Calculations on LaCu4As3 [P4/mmm] with DFT-r2SCAN yield a stiffness matrix element C11 of 168 GPa, a stiffness matrix element C12 of 47.9 GPa, a stiffness matrix element C13 of 83.6 GPa, a stiffness matrix element C33 of 110 GPa, a stiffness matrix element C44 of 31.5 GPa and a stiffness matrix element C66 of 32.3 GPa.
With DFT-r2SCAN, we obtain for Ag5Zn2F12 [C2/m] a stiffness matrix element C44 of 10.4 GPa, a stiffness matrix element C55 of 11.0 GPa, a stiffness matrix element C66 of 0.8 GPa, a stiffness matrix element C15 of 3.8 GPa, a stiffness matrix element C25 of -2.8 GPa and a stiffness matrix element C35 of -0.5 GPa.
With DFT-r2SCAN, we obtain for Ta2NiIr [I4/mmm] a stiffness matrix element C11 of 310 GPa, a stiffness matrix element C12 of 254 GPa, a stiffness matrix element C13 of 193 GPa, a stiffness matrix element C33 of 427 GPa, a stiffness matrix element C44 of 130 GPa and a stiffness matrix element C66 of 120 GPa.
Calculations on (NH4)4P2O7 [C2/c] with r2SCAN+rVV10 yield a stiffness matrix element C11 of 45.9 GPa, a stiffness matrix element C12 of 40.4 GPa, a stiffness matrix element C13 of 32.8 GPa, a stiffness matrix element C22 of 67.2 GPa, a stiffness matrix element C23 of 31.2 GPa and a stiffness matrix element C33 of 64.2 GPa.
Calculations on Cu6CoGeS8 [F-43m] with DFT-r2SCAN yield a stiffness matrix element C11 of 110 GPa, a stiffness matrix element C12 of 74.2 GPa and a stiffness matrix element C44 of 37.6 GPa.
With r2SCAN+rVV10, we obtain for C2H2N4O3 [P2_1/c] a stiffness matrix element C44 of 19.1 GPa, a stiffness matrix element C55 of 5.3 GPa, a stiffness matrix element C66 of 16.5 GPa, a stiffness matrix element C15 of 5.0 GPa, a stiffness matrix element C25 of -2.5 GPa and a stiffness matrix element C35 of -2.3 GPa.
With r2SCAN+rVV10, we obtain for cristobalite-like germanium diselenide [I-42d] a stiffness matrix element C11 of 42.4 GPa, a stiffness matrix element C12 of 0.9 GPa, a stiffness matrix element C13 of 25.7 GPa, a stiffness matrix element C33 of 42.0 GPa, a stiffness matrix element C44 of 27.9 GPa and a stiffness matrix element C66 of 11.4 GPa.
With DFT-r2SCAN, we obtain for Rh5PtGa6 [Immm] a stiffness matrix element C44 of 76.0 GPa, a stiffness matrix element C55 of 121 GPa and a stiffness matrix element C66 of 73.4 GPa.